strontium lanthanum manganese oxide Sr₃LaMn₂O₈ (Amm2)
functional: r2SCAN+U
conventional cell volume (Z = 2): 370.4 Å³
volume per atom: 13.23 Å³

Cr₃W₃B₂C (P-62m)
functional: DFT (PBE)
unit cell volume: 95.76 Å³
number of atoms in the cell: 9

lanthanum scandium oxide LaSc₂O₄ (Cmcm)
functional: DFT (r2SCAN)
volume of the unit cell (Z = 4): 356.4 Å³

intermetallic Lu₃Ru₂Pt (P4/mmm)
functional: DFT (r2SCAN)
cell volume V (6 atoms): 112.3 Å³

vanadium copper silicide V₂CuSi (P4/mmm)
functional: DFT (PBEsol)
cell volume: 48.92 Å³
number of formula units Z: 1
volume per atom: 12.23 Å³

Cu₂ZnSnS₄ (copper zinc tin sulfide) (Pmn2₁)
functional: r2SCAN+rVV10
unit cell volume: 313.1 Å³
number of atoms in the cell: 16
volume per atom: 19.57 Å³

europium cadmium arsenide Eu₂CdAs₂ (Cmc2₁)
functional: DFT (r2SCAN)
unit cell volume: 545.6 Å³
number of atoms in the cell: 20

Rb2WClI5 (I4mm)
functional: mBEEF
volume of the unit cell (18 atoms): 743.1 Å³
volume per atom: 41.28 Å³